First-principles data

Compound, Space group, Theory, Result
C10H24Br3HgN, P-1, r2SCAN+SOC, valence spin splitting 0.00 meV; valence spin splitting coefficient α 0.00 eV Å; conduction spin splitting 0.00 meV; conduction spin splitting coefficient α 0.00 eV Å
monoclinic zinc orthoborate, -, r2SCAN+SOC, valence spin splitting 0.00 meV; valence spin splitting coefficient α 0.00 eV Å; conduction spin splitting 0.00 meV; conduction spin splitting coefficient α 0.00 eV Å
C13H14BrNO, P-1, r2SCAN+SOC, valence spin splitting 0.00 meV; valence spin splitting coefficient α 0.00 eV Å; conduction spin splitting 0.00 meV; conduction spin splitting coefficient α 0.00 eV Å
Bi2 I1 La1 O4, P4/mmm, r2SCAN+SOC, valence spin splitting 0.00 meV; valence spin splitting coefficient α 0.00 eV Å; conduction spin splitting 0.00 meV; conduction spin splitting coefficient α 0.00 eV Å
At1 Cl4 Tl5, C2/m, r2SCAN+SOC, valence spin splitting 0.00 meV; valence spin splitting coefficient α 0.00 eV Å; conduction spin splitting 0.00 meV; conduction spin splitting coefficient α 0.00 eV Å
Mo1 O6 Y2, P4_2/mnm, r2SCAN+SOC, valence spin splitting 0.00 meV; valence spin splitting coefficient α 0.00 eV Å; conduction spin splitting 0.00 meV; conduction spin splitting coefficient α 0.00 eV Å
Ag1 Al3 F12 K2, R-3m, r2SCAN+SOC, valence spin splitting 0.00 meV; valence spin splitting coefficient α 0.00 eV Å; conduction spin splitting 0.00 meV; conduction spin splitting coefficient α 0.00 eV Å
C13H16FNO, P2_1, r2SCAN+SOC, valence spin splitting 0.00 meV; conduction spin splitting 0.00 meV
C14H11F2N3S, P-1, r2SCAN+SOC, valence spin splitting 0.00 meV; valence spin splitting coefficient α 0.00 eV Å; conduction spin splitting 0.00 meV; conduction spin splitting coefficient α 0.00 eV Å
O6 S1 Sr3, Cmc2_1, r2SCAN+SOC, valence spin splitting 0.00 meV; conduction spin splitting 0.00 meV
C24H38N8O8, P-1, r2SCAN+SOC, valence spin splitting 0.00 meV; valence spin splitting coefficient α 0.00 eV Å; conduction spin splitting 0.00 meV; conduction spin splitting coefficient α 0.00 eV Å
Al1 Ge1 La1 O5, C2/c, r2SCAN+SOC, valence spin splitting 0.00 meV; valence spin splitting coefficient α 0.00 eV Å; conduction spin splitting 0.00 meV; conduction spin splitting coefficient α 0.00 eV Å
K3Mg2HgF9, P-3m1, r2SCAN+SOC, valence spin splitting 0.00 meV; valence spin splitting coefficient α 0.00 eV Å; conduction spin splitting 0.00 meV; conduction spin splitting coefficient α 0.00 eV Å
K2 Pd3 Te4, Fmmm, r2SCAN+SOC, valence spin splitting 0.00 meV; valence spin splitting coefficient α 0.00 eV Å; conduction spin splitting 0.00 meV; conduction spin splitting coefficient α 0.00 eV Å
Ca1 F9 Mg2 Rb3, P-3m1, r2SCAN+SOC, valence spin splitting 0.00 meV; valence spin splitting coefficient α 0.00 eV Å; conduction spin splitting 0.00 meV; conduction spin splitting coefficient α 0.00 eV Å
ScIrCl6, C2, r2SCAN+SOC, valence spin splitting 52 meV; conduction spin splitting 35 meV
Au1 Ca1 Se3 Y1, Cmcm, r2SCAN+SOC, valence spin splitting 0.00 meV; valence spin splitting coefficient α 0.00 eV Å; conduction spin splitting 0.00 meV; conduction spin splitting coefficient α 0.00 eV Å
Ac1 Cs3 S9 U2, P-3m1, r2SCAN+SOC, valence spin splitting 0.00 meV; valence spin splitting coefficient α 0.00 eV Å; conduction spin splitting 0.00 meV; conduction spin splitting coefficient α 0.00 eV Å
C19H25NO8, P1, r2SCAN+SOC, valence spin splitting 0.00 meV; conduction spin splitting 0.00 meV
Cs2 O6 Pb1 Se2, R-3m, r2SCAN+SOC, valence spin splitting 0.00 meV; valence spin splitting coefficient α 0.00 eV Å; conduction spin splitting 0.00 meV; conduction spin splitting coefficient α 0.00 eV Å
O12 W1 Y6, R-3, r2SCAN+SOC, valence spin splitting 0.00 meV; valence spin splitting coefficient α 0.00 eV Å; conduction spin splitting 0.00 meV; conduction spin splitting coefficient α 0.00 eV Å
Cu2 Se5 Sr2 Th1, C2/m, r2SCAN+SOC, valence spin splitting 0.00 meV; valence spin splitting coefficient α 0.00 eV Å; conduction spin splitting 0.00 meV; conduction spin splitting coefficient α 0.00 eV Å
lithium arsenate, Pmn2_1, r2SCAN+SOC, valence spin splitting 0.00 meV; conduction spin splitting 0.00 meV
Na2(NH3)H2, Cm, r2SCAN+SOC, valence spin splitting 0.00 meV; conduction spin splitting 1 meV